Crystal, Space group, Case, Method, ΔH_f [eV per atom]
orthorhombic Cd2Pb4Se3S3, #47, "superlattice, 1/1 stacking", DFT-r2SCAN, -0.66
Mg2SeS, R3m, -, HSE06+D3, -1.49
Ti9Al3CN2, P-3m1, -, PET-OMat-S (machine-learned potential), -0.86
monoclinic CrFeY2O6, #14, -, r2SCAN+U, -3.04
tetragonal K2OsO6H4, #139, -, DFT-r2SCAN, -1.08
trigonal Ir2RhSi2, #164, -, DFT-r2SCAN, -0.75
trigonal SnNa2Cl6, #162, -, DFT-PBEsol, -1.36
tetragonal In2Pt9Cr, #123, -, DFT-r2SCAN, -0.40
tetragonal Pd2RhYB, #123, -, DFT-r2SCAN, -0.72
monoclinic Al5Zn7, #12, -, DFT-r2SCAN, 0.10
trigonal FeMnN2, #164, -, DFT-r2SCAN, -0.27
monoclinic NpLi2Na3O6, #12, -, DFT-r2SCAN, -2.34